When silver bismuth ditelluride (No. 166) is calculated with r2SCAN+rVV10, the interband onset is 1.25 eV, the sunlight absorbed by an opaque piece is 34 %, the daylight through a 10 nm film is 5 %, the width of hyperbolic range is 0.00 eV and the mean interband ε2 from 800 to 2500 nm is 2.8.

When MgRuSn (Fdd2) is calculated with DFT (r2SCAN), the interband onset is 0.79 eV, the sunlight absorbed by an opaque piece is 48 %, the daylight through a 10 nm film is 22 %, the width of hyperbolic range is 0.00 eV and the mean interband ε2 from 800 to 2500 nm is 19.